Within DFT-r2SCAN, Mn5As4 (space group I4/m) is found to have a stiffness matrix element C11 of 64.3 GPa, a stiffness matrix element C12 of 27.6 GPa, a stiffness matrix element C13 of 33.7 GPa, a stiffness matrix element C33 of 70.5 GPa, a stiffness matrix element C44 of 36.6 GPa and a stiffness matrix element C66 of 44.5 GPa.
Ni5LaP2 (space group Immm) was studied in DFT-r2SCAN, where its stiffness matrix element C44 equals 18.9 GPa, its stiffness matrix element C55 equals 67.6 GPa and its stiffness matrix element C66 equals 63.4 GPa.